Computed values

| formula | symmetry | functional | result |
|---|---|---|---|
| In6PAs3Sb2 | #156 | DFT (PBEsol) | elastic constant C44 19.55 GPa; Poisson's ratio (Hill average) 0.305; Vickers hardness (empirical estimate) 3.461 GPa; longitudinal speed of sound in a polycrystal 3.848 km/s; transverse speed of sound in a polycrystal 2.037 km/s; elastic Debye temperature 218.7 K |
| HfTa4N4 | #87 | PET-OMat-S (machine-learned potential) | elastic constant C44 116.2 GPa; Poisson's ratio (Hill average) 0.296; longitudinal speed of sound in a polycrystal 5.649 km/s; transverse speed of sound in a polycrystal 3.038 km/s; elastic Debye temperature 442.3 K |
| Hg2MgSSe2 | #156 | DFT (PBEsol) | elastic constant C44 12.42 GPa; Poisson's ratio (Hill average) 0.375; longitudinal speed of sound in a polycrystal 3.339 km/s; transverse speed of sound in a polycrystal 1.492 km/s; elastic Debye temperature 167.6 K |
| YCsSe2 | #166 | DFT (PBEsol) | elastic constant C44 24.63 GPa; Poisson's ratio (Hill average) 0.250; longitudinal speed of sound in a polycrystal 3.711 km/s; transverse speed of sound in a polycrystal 2.143 km/s; elastic Debye temperature 225.0 K |